GeS₂ (P6₃mc, hexagonal) by an optimally tuned hybrid (PBE-based, with a spin-orbit correction) → theoretical optimally tuned hybrid-functional separation between the lowest direct gap and the fundamental gap 0.42 eV
chalcopyrite AlAgSe₂ (I-42d, tetragonal) by an optimally tuned hybrid (PBE-based, with a spin-orbit correction) → theoretical optimally tuned hybrid-functional separation between the lowest direct gap and the fundamental gap 0.00 eV